{"formula": "SnCuCa", "sg": "P6̄m2, #187", "xc": "DFT (r2SCAN)", "abs(C_Q) for Cu [MHz]": 42.7, "maximum copper nuclear quadrupole resonance (NQR) frequency [MHz]": 21.4, "electric field gradient (EFG) V_zz at tin nuclei [×10²¹ V/m²]": 22.3, "η of the EFG at Sn": 0.00}
{"formula": "Pd₃Ti₂Mg", "sg": "P4/mmm, #123", "xc": "DFT (r2SCAN)", "abs(C_Q) for Ti [MHz]": 2.82, "maximum titanium nuclear quadrupole resonance (NQR) frequency [MHz]": 0.605}
{"formula": "LaPt6Ge3Si", "sg": "P-6m2", "xc": "DFT (r2SCAN)", "abs(C_Q) for Ge [MHz]": 28.8, "maximum germanium nuclear quadrupole resonance (NQR) frequency [MHz]": 4.56, "electric field gradient (EFG) V_zz at silicon nuclei [×10²¹ V/m²]": 0.02}
{"formula": "BeRbH₃", "sg": "P2₁/c, #14", "xc": "DFT (r2SCAN)", "abs(C_Q) for Be [MHz]": 0.857, "maximum beryllium nuclear quadrupole resonance (NQR) frequency [MHz]": 0.446}